Computed values

- silver thioaluminate (space group P3m1, trigonal): r²SCAN hydrostatic pressure coefficient of the energy gap 36.7 meV/GPa, calculated change in band gap per unit volumetric strain -3.08 eV, calculated volume deformation potential of the minimum direct band gap -2.86 eV, inverse volume compressibility 83.9 GPa
- titanium pyroarsenate (space group P21/c, monoclinic): r²SCAN hydrostatic pressure coefficient of the energy gap 9.9 meV/GPa, calculated change in band gap per unit volumetric strain -0.31 eV, calculated volume deformation potential of the minimum direct band gap -0.61 eV, inverse volume compressibility 31.3 GPa